First-principles data

According to r2SCAN + SOC, holes in orthorhombic SnSe (space group Pnma, #62) (remark: The undoped crystal's own electrons and holes change the coefficient by 10 μV/K or more up to 10¹⁸ per cm³ at 900 K, and the second set's often at heavier doping and lower temperature too. Those values hang on the gap, and on giving electrons and holes the same relaxation time. r2SCAN usually makes a gap too narrow. HSE06 gives these bands a gap of 1.01 eV) has a highest power factor over relaxation time (300 K) of 11 ×10¹⁰ W/(m K² s), a highest power factor over relaxation time (600 K) of 28 ×10¹⁰ W/(m K² s) and a highest power factor over relaxation time (900 K) of 44 ×10¹⁰ W/(m K² s). According to HSE06 + SOC, holes in MgTiF6 (space group R-3, #148) (remark: The holes are so heavy that they may hop rather than move in bands, which the calculation assumes) has a highest power factor over relaxation time (300 K) of 25 ×10¹⁰ W/(m K² s), a highest power factor over relaxation time (600 K) of 30 ×10¹⁰ W/(m K² s) and a highest power factor over relaxation time (900 K) of 30 ×10¹⁰ W/(m K² s). According to HSE06 + SOC, holes in GaSiTe3 (space group P-31m, #162) has a highest power factor over relaxation time (300 K) of 15 ×10¹⁰ W/(m K² s), a highest power factor over relaxation time (600 K) of 33 ×10¹⁰ W/(m K² s) and a highest power factor over relaxation time (900 K) of 49 ×10¹⁰ W/(m K² s). According to r2SCAN + SOC, holes in BiInTe2 (space group R3m, #160) (remark: The undoped crystal's own electrons and holes change the coefficient by 10 μV/K or more up to 10²⁰ per cm³ at 300 K, up to 10²⁰ at 600 K and up to 10²⁰ at 900 K, and the second set's often at heavier doping and lower temperature too. Those values hang on the overlap, and on giving electrons and holes the same relaxation time. r2SCAN can close a real gap. HSE06 gives these bands no gap) has a highest power factor over relaxation time (300 K) of 14 ×10¹⁰ W/(m K² s), a highest power factor over relaxation time (600 K) of 45 ×10¹⁰ W/(m K² s) and a highest power factor over relaxation time (900 K) of 78 ×10¹⁰ W/(m K² s). At the r2SCAN + SOC level, n-type carriers in NiSiTe (space group Pca2_1, #29) (remark: The undoped crystal's own electrons and holes change the coefficient by 10 μV/K or more up to 10²⁰ per cm³ at 300 K, up to 10²¹ at 600 K and up to 10²¹ at 900 K, and the second set's often at heavier doping and lower temperature too. Those values, of which some even have their sign reversed, hang on the overlap, and on giving electrons and holes the same relaxation time. r2SCAN can close a real gap. HSE06 gives these bands no gap) shows a highest power factor over relaxation time (300 K) of 2.9 ×10¹⁰ W/(m K² s), a highest power factor over relaxation time (600 K) of 7.0 ×10¹⁰ W/(m K² s) and a highest power factor over relaxation time (900 K) of 7.0 ×10¹⁰ W/(m K² s). According to HSE06 + SOC, holes in Cd2SeS (space group I-42d, #122) has a highest power factor over relaxation time (300 K) of 9.3 ×10¹⁰ W/(m K² s), a highest power factor over relaxation time (600 K) of 32 ×10¹⁰ W/(m K² s) and a highest power factor over relaxation time (900 K) of 59 ×10¹⁰ W/(m K² s). At the r2SCAN + SOC level, electrons in Ca2Mg2GeSi (space group P4mm) (remark: The undoped crystal's own electrons and holes change the coefficient by 10 μV/K or more up to 10¹⁸ per cm³ at 300 K, up to 10¹⁹ at 600 K and up to 10²⁰ at 900 K, and the second set's often at heavier doping and lower temperature too. Those values, of which some even have their sign reversed, hang on the gap, and on giving electrons and holes the same relaxation time. r2SCAN usually makes a gap too narrow. HSE06 gives these bands a gap of 0.45 eV) shows a highest power factor over relaxation time (300 K) of 13 ×10¹⁰ W/(m K² s), a highest power factor over relaxation time (600 K) of 38 ×10¹⁰ W/(m K² s) and a highest power factor over relaxation time (900 K) of 72 ×10¹⁰ W/(m K² s). According to r2SCAN + SOC, holes in orthorhombic ZnGeN2 (space group Pna2_1, #33) has a highest power factor over relaxation time (300 K) of 12 ×10¹⁰ W/(m K² s), a highest power factor over relaxation time (600 K) of 33 ×10¹⁰ W/(m K² s) and a highest power factor over relaxation time (900 K) of 49 ×10¹⁰ W/(m K² s). At the r2SCAN + SOC level, n-type carriers in Ge3Te2Se (space group C2/m, #12) (remark: The undoped crystal's own electrons and holes change the coefficient by 10 μV/K or more up to 10¹⁸ per cm³ at 300 K, up to 10¹⁹ at 600 K and up to 10²⁰ at 900 K, and the second set's often at heavier doping and lower temperature too. Those values, of which some even have their sign reversed, hang on the gap, and on giving electrons and holes the same relaxation time. r2SCAN usually makes a gap too narrow. HSE06 gives these bands a gap of 0.31 eV) shows a highest power factor over relaxation time (300 K) of 49 ×10¹⁰ W/(m K² s), a highest power factor over relaxation time (600 K) of 150 ×10¹⁰ W/(m K² s) and a highest power factor over relaxation time (900 K) of 250 ×10¹⁰ W/(m K² s). According to r2SCAN + SOC, electrons in Pb2O3 (space group Cmcm) has a highest power factor over relaxation time (300 K) of 2.9 ×10¹⁰ W/(m K² s) and a highest power factor over relaxation time (900 K) of 15 ×10¹⁰ W/(m K² s). At the r2SCAN + SOC level, n-type carriers in Tl2Hg2PdCl8 (space group C2/m, #12) shows a highest power factor over relaxation time (300 K) of 14 ×10¹⁰ W/(m K² s), a highest power factor over relaxation time (600 K) of 18 ×10¹⁰ W/(m K² s) and a highest power factor over relaxation time (900 K) of 19 ×10¹⁰ W/(m K² s). At the HSE06 + SOC level, holes in Na2PtC2 (space group P-3m1, #164) shows a highest power factor over relaxation time (with a coefficient of at least 100 microvolt per K, 300 K) of 46 ×10¹⁰ W/(m K² s). At the r2SCAN + SOC level, holes in C6H15NO8 (space group P2_1, #4) (remark: The holes are so heavy that they may hop rather than move in bands, which the calculation assumes) shows a highest power factor over relaxation time (300 K) of 6.0 ×10¹⁰ W/(m K² s), a highest power factor over relaxation time (600 K) of 4.9 ×10¹⁰ W/(m K² s) and a highest power factor over relaxation time (900 K) of 4.9 ×10¹⁰ W/(m K² s).